[DFT (r2SCAN)] monoclinic Au₆Ti₂Zr (space group #12): abs(m_spin) on Ti (SOC) = 0.68 μB
[r²SCAN+rVV10] rhombohedral VHf₃Te₈ (space group #166): abs(m_spin) on V (SOC) = 1.97 μB, total spin moment (SOC included) = 1.94 μB per formula unit